First-principles data

Task: estimate the r2SCAN+rVV10 result for C$_6$H$_{10}$S (space group C2/c).
Answer: vibrational contribution to the entropy at 50 K 29 J/(mol K), vibrational contribution to the entropy at 100 K 71 J/(mol K), vibrational contribution to the entropy at 200 K 138 J/(mol K), vibrational contribution to the entropy at 298 K 190 J/(mol K), vibrational contribution to the entropy at 600 K 328 J/(mol K) and vibrational contribution to the entropy at 1000 K 473 J/(mol K)

Task: estimate the r2SCAN+rVV10 result for Ba$_5$Bi$_2$O$_2$ (space group P4/mmm).
Answer: heat capacity at constant volume (50 K) 125.1 J/(mol K), heat capacity at constant volume (100 K) 178.2 J/(mol K), heat capacity at constant volume (200 K) 208.8 J/(mol K), heat capacity at constant volume (298 K) 216.9 J/(mol K), heat capacity at constant volume (600 K) 222.3 J/(mol K) and heat capacity at constant volume (1000 K) 224.1 J/(mol K)

Task: estimate the r2SCAN+rVV10 result for Ag$_2$HgGeTe$_2$S$_2$ (space group C2).
Answer: vibrational contribution to the entropy at 50 K 87.2 J/(mol K), vibrational contribution to the entropy at 100 K 169.6 J/(mol K), vibrational contribution to the entropy at 200 K 282.4 J/(mol K), vibrational contribution to the entropy at 298 K 356.0 J/(mol K), vibrational contribution to the entropy at 600 K 492.0 J/(mol K) and vibrational contribution to the entropy at 1000 K 592.8 J/(mol K)

Task: estimate the r2SCAN+U result for Mg$_{14}$ZnNiO$_{16}$ (space group P4/mmm).
Answer: vibrational contribution to the entropy at 50 K 6 J/(mol K), vibrational contribution to the entropy at 100 K 51 J/(mol K), vibrational contribution to the entropy at 200 K 250 J/(mol K), vibrational contribution to the entropy at 298 K 458 J/(mol K), vibrational contribution to the entropy at 600 K 931 J/(mol K) and vibrational contribution to the entropy at 1000 K 1322 J/(mol K)

Task: estimate the PET-OMAD-S (machine-learned potential) result for CaMg2Sb2 (space group P-3m1) (at 8 GPa).
Answer: standard entropy at 298.15 K 159.25 J/(mol K)

Task: estimate the r²SCAN result for EuCd$_2$P$_2$ (space group P-3m1).
Answer: energy above hull (E$_{hull}$) 0.0 meV per atom, crystal binding energy relative to isolated atoms 2.98 eV per atom, N(E$_F$) 0.02 per eV per atom, bare electronic specific heat coefficient γ 0.25 mJ/(mol K²) and ρ$_{calc}$ 6.29 g cm⁻³

Task: estimate the r²SCAN result for Ca3In2Ga2 (space group C2/m).
Answer: energy above hull (E$_{hull}$) 28 meV per atom, crystal binding energy relative to isolated atoms 2.95 eV per atom, N(E$_F$) 0.34 per eV per atom, bare electronic specific heat coefficient γ 5.67 mJ/(mol K²) and ρ$_{calc}$ 4.28 g cm⁻³

Task: estimate the r²SCAN result for Ca$_2$YZn$_3$ (space group Cmmm).
Answer: energy above hull (E$_{hull}$) 22 meV per atom, crystal binding energy relative to isolated atoms 2.41 eV per atom, N(E$_F$) 0.57 per eV per atom, bare electronic specific heat coefficient γ 8.04 mJ/(mol K²) and ρ$_{calc}$ 4.27 g cm⁻³